Calculated properties

[r2SCAN meta-GGA] LuNiBC [P4/nmm]: plasma frequency = 3.49 eV, rms Fermi velocity = 5.59 ×10⁵ m/s, resistivity times mean free path = 23.6 ×10⁻¹⁶ Ω m², lowest plasma frequency = 3.36 eV, highest plasma frequency = 3.74 eV, resistivity times mean free path along best axis = 19.9 ×10⁻¹⁶ Ω m²
[r2SCAN meta-GGA] Ni2RhPt3 [P4/mmm, tetragonal]: plasma frequency = 6.68 eV, rms Fermi velocity = 4.88 ×10⁵ m/s, resistivity times mean free path = 6.27 ×10⁻¹⁶ Ω m², lowest plasma frequency = 5.69 eV, highest plasma frequency = 7.13 eV, resistivity times mean free path along best axis = 5.48 ×10⁻¹⁶ Ω m²
[r2SCAN meta-GGA] CeIr3B2 [P6/mmm, hexagonal]: plasma frequency = 3.09 eV, rms Fermi velocity = 3.70 ×10⁵ m/s, resistivity times mean free path = 21.0 ×10⁻¹⁶ Ω m², lowest plasma frequency = 2.55 eV, highest plasma frequency = 3.95 eV, resistivity times mean free path along best axis = 12.6 ×10⁻¹⁶ Ω m²
[r2SCAN meta-GGA] Mg4Ag2Au [R-3m, rhombohedral]: plasma frequency = 5.77 eV, rms Fermi velocity = 10.1 ×10⁵ m/s, resistivity times mean free path = 15.7 ×10⁻¹⁶ Ω m², lowest plasma frequency = 4.21 eV, highest plasma frequency = 6.41 eV, resistivity times mean free path along best axis = 12.9 ×10⁻¹⁶ Ω m²
[r2SCAN meta-GGA] HfIrAl [P-62m, hexagonal]: plasma frequency = 3.72 eV, rms Fermi velocity = 4.61 ×10⁵ m/s, resistivity times mean free path = 18.3 ×10⁻¹⁶ Ω m², lowest plasma frequency = 2.57 eV, highest plasma frequency = 5.31 eV, resistivity times mean free path along best axis = 9.82 ×10⁻¹⁶ Ω m²
[r2SCAN meta-GGA] Sc4PdC2 [Cmcm, orthorhombic]: plasma frequency = 2.46 eV, rms Fermi velocity = 2.41 ×10⁵ m/s, resistivity times mean free path = 24.3 ×10⁻¹⁶ Ω m², lowest plasma frequency = 1.64 eV, highest plasma frequency = 3.54 eV, resistivity times mean free path along best axis = 15.3 ×10⁻¹⁶ Ω m²
[r²SCAN+rVV10] BaInTe2 [P2_1/c, monoclinic]: plasma frequency = 1.58 eV, rms Fermi velocity = 5.44 ×10⁵ m/s, resistivity times mean free path = 118 ×10⁻¹⁶ Ω m², lowest plasma frequency = 0.33 eV, highest plasma frequency = 2.66 eV, resistivity times mean free path along best axis = 43.2 ×10⁻¹⁶ Ω m²
[r2SCAN meta-GGA] hexagonal TaB2: plasma frequency = 9.45 eV, rms Fermi velocity = 9.96 ×10⁵ m/s, resistivity times mean free path = 5.75 ×10⁻¹⁶ Ω m², lowest plasma frequency = 9.35 eV, highest plasma frequency = 9.64 eV, resistivity times mean free path along best axis = 5.56 ×10⁻¹⁶ Ω m²
[r2SCAN meta-GGA] Ni8IrS8 [Fm-3m, cubic]: plasma frequency = 2.45 eV, rms Fermi velocity = 2.20 ×10⁵ m/s, resistivity times mean free path = 20.2 ×10⁻¹⁶ Ω m², spin polarisation of current = 14 %
[r2SCAN meta-GGA] EuNb2V2O11 [R-3m, rhombohedral]: plasma frequency = 0.78 eV, rms Fermi velocity = 0.77 ×10⁵ m/s, resistivity times mean free path = 99.4 ×10⁻¹⁶ Ω m², lowest plasma frequency = 0.36 eV, highest plasma frequency = 0.92 eV, resistivity times mean free path along best axis = 75.1 ×10⁻¹⁶ Ω m²
[r2SCAN meta-GGA] Sc5Ir4Pt [P4/mmm]: plasma frequency = 4.82 eV, rms Fermi velocity = 7.14 ×10⁵ m/s, resistivity times mean free path = 16.6 ×10⁻¹⁶ Ω m², lowest plasma frequency = 3.14 eV, highest plasma frequency = 7.06 eV, resistivity times mean free path along best axis = 8.25 ×10⁻¹⁶ Ω m²
[r²SCAN+rVV10] AsIF3 [Pc, monoclinic]: plasma frequency = 3.62 eV, rms Fermi velocity = 10.5 ×10⁵ m/s, resistivity times mean free path = 42.6 ×10⁻¹⁶ Ω m², highest plasma frequency = 5.73 eV, resistivity times mean free path along best axis = 19.6 ×10⁻¹⁶ Ω m²
[r2SCAN meta-GGA] Ta2Fe5SiB2 [P4/mbm, tetragonal]: plasma frequency = 1.91 eV, rms Fermi velocity = 2.24 ×10⁵ m/s, resistivity times mean free path = 33.7 ×10⁻¹⁶ Ω m², lowest plasma frequency = 1.13 eV, highest plasma frequency = 2.90 eV, resistivity times mean free path along best axis = 16.6 ×10⁻¹⁶ Ω m²
[r2SCAN meta-GGA] Ce2Np2S7 [Imm2, orthorhombic]: plasma frequency = 0.55 eV, rms Fermi velocity = 0.54 ×10⁵ m/s, resistivity times mean free path = 103 ×10⁻¹⁶ Ω m², lowest plasma frequency = 0.43 eV, highest plasma frequency = 0.69 eV, resistivity times mean free path along best axis = 68.4 ×10⁻¹⁶ Ω m²
[r2SCAN meta-GGA] LaNi2Ge [P6_3/mmc, hexagonal]: plasma frequency = 4.57 eV, rms Fermi velocity = 4.79 ×10⁵ m/s, resistivity times mean free path = 12.5 ×10⁻¹⁶ Ω m², lowest plasma frequency = 2.75 eV, highest plasma frequency = 5.25 eV, resistivity times mean free path along best axis = 9.58 ×10⁻¹⁶ Ω m²
[r²SCAN+rVV10] La6Ge2Sb3Te [C2/m, monoclinic]: plasma frequency = 2.32 eV, rms Fermi velocity = 3.59 ×10⁵ m/s, resistivity times mean free path = 35.2 ×10⁻¹⁶ Ω m², lowest plasma frequency = 1.89 eV, highest plasma frequency = 2.52 eV, resistivity times mean free path along best axis = 31.1 ×10⁻¹⁶ Ω m²